First-principles data

According to PBEsol, tetragonal Zr$_{2}$TaRh [P4/mmm, #123] has a unit cell volume of 73.58 Å³, a number of formula units Z of 1 and a volume per atom of 18.40 Å³.
According to PBEsol, tetragonal Ti$_{4}$CoBi$_{2}$ [I4/mcm, #140] has a cell volume (28 atoms) of 523.5 Å³.
At the r2SCAN level, tetragonal KNaO [P4/nmm, #129] shows a unit cell volume (Z = 2) of 104.5 Å³.
At the PBEsol level, rhombohedral Ag$_{2}$Ni$_{3}$Sn$_{2}$ [R$\bar{3}$m, #166] shows a cell volume V (hexagonal axes, 21 atoms) of 322.7 Å³ and a volume per atom of 15.37 Å³.
At the r2SCAN level, Sc2ReSi2 [P4/mbm] shows a unit-cell volume of 165.3 Å³ and a number of atoms in the cell of 10.
At the PBEsol level, tetragonal CdMgTe$_{2}$ [P4/mmm, #123] shows a unit cell volume of 106.3 Å³ and a number of formula units Z of 1.
At the PBEsol level, tetragonal ordered Mg$_{0.5}$Cd$_{0.5}$O [P4/mmm, #123] shows a conventional cell volume (4 atoms) of 46.36 Å³.
At the r2SCAN level, monoclinic NaSrAlTiO$_{5}$ [C2, #5] shows a cell volume V (36 atoms) of 441.0 Å³.